Mn5Ga2Ge (I-4m2) by PBEsol (remark: not the ground state) → cell volume V 195.0 Å³, number of formula units Z 2, volume per atom 12.19 Å³
Hf<sub>2</sub>Zr<sub>3</sub>In<sub>3</sub> (Immm, no. 71) by r2SCAN → cell volume 353.1 Å³, number of formula units Z 2, volume per atom 22.07 Å³
Zr<sub>3</sub>O<sub>2</sub> (Amm2, no. 38) by r2SCAN → volume of the unit cell 151.4 Å³, number of formula units Z 2
MgTiN<sub>2</sub> (P4/mmm, no. 123) by r2SCAN → unit cell volume 38.32 Å³, number of formula units Z 1